1. Zr<sub>4</sub>CuRh intermetallic [P4/mmm]: PET-OMAD-S (machine-learned potential) unit cell volume (Z = 1) 112.3 Å³
2. magnesium cadmium zinc selenide Mg<sub>2</sub>Cd<sub>2</sub>ZnSe<sub>5</sub> [Imm2]: PET-OMat-S (machine-learned potential) unit cell volume 547.6 Å³, number of atoms in the cell 20, volume per atom 27.38 Å³
3. zincblende AlSb: MACE-MPA-0+D3(BJ) (machine-learned potential) unit cell volume (8 atoms) 231.4 Å³, volume per atom 28.93 Å³
4. AlGaN2 [Pmn21]: r²SCAN cell volume 87.24 Å³, number of atoms in the cell 8
5. yttrium gallium telluride Y<sub>5</sub>GaTe<sub>4</sub> [I4/m]: r2SCAN+rVV10 volume of the unit cell (20 atoms) 570.0 Å³
6. EuTe<sub>4</sub>U [Imm2, orthorhombic]: r2SCAN+rVV10 volume of the conventional unit cell 378.8 Å³, number of formula units Z 2
7. In<sub>2</sub>B<sub>2</sub>AsSb<sub>3</sub> [Pmm2]: r2SCAN+D3(BJ)-ATM unit cell volume (8 atoms) 193.8 Å³, volume per atom 24.23 Å³
8. RbZn<sub>4</sub>(BO<sub>3</sub>)<sub>3</sub> [P2/c]: r²SCAN unit cell volume 434.5 Å³, number of atoms in the cell 34
9. Zn(NH2)F [Pmm2]: r²SCAN unit-cell volume 47.05 Å³, number of formula units Z 1
10. yttrium chromium oxide Y<sub>2</sub>CrO<sub>6</sub> [Ccce]: r²SCAN unit cell volume 451.8 Å³, number of formula units Z 4
11. AsPS<sub>3</sub> [C2]: r2SCAN+D4 unit cell volume 478.4 Å³, number of atoms in the cell 20
12. Ca<sub>3</sub>Li<sub>2</sub>Al intermetallic [P4/mmm]: GGA-PBEsol unit cell volume (6 atoms) 169.6 Å³
13. Co9Ge4B2 [I-42m]: r²SCAN cell volume (Z = 2) 320.7 Å³, volume per atom 10.69 Å³
14. potassium ruthenium tungsten oxide KRuWO<sub>6</sub> [F-43m]: r²SCAN cell volume (Z = 4) 450.4 Å³
15. ScPd<sub>2</sub>Zn<sub>2</sub> intermetallic [R-3m]: r²SCAN volume of the conventional unit cell (hexagonal axes, Z = 3) 232.8 Å³, volume per atom 15.52 Å³
16. Ga<sub>2</sub>NP [P-4m2]: r²SCAN conventional cell volume 122.7 Å³, number of formula units Z 2